Computed values

When GeSb3Se2Y6 [C2/m] is calculated with r2SCAN+rVV10, the Im ε_inter at ħω = 0.5 eV is 1.6, the Im ε_inter at ħω = 0.75 eV is 0.50, the Im ε_inter at ħω = 1 eV is 1.1, the Im ε_inter at ħω = 1.25 eV is 8.6, the Im ε_inter at ħω = 1.5 eV is 9.5 and the Im ε_inter at ħω = 2 eV is 11.

When Pd2CuGa [P4/mmm] (+0.8% biaxial strain in the (001) plane) is calculated with SCAN, the density of states within about 0.2 eV of the Fermi energy is 0.189 states/eV per atom and the mean Fermi speed is 6.489 10⁵ m/s.